[r2SCAN-L] Mo3RuN4 (P-3m1): volume of the conventional unit cell = 80.73 Å³, number of atoms in the cell = 8
[PBEsol] cubic AuLi3 (Pm-3m, No. 221) (remark: doubtful): cell volume (4 atoms) = 60.30 Å³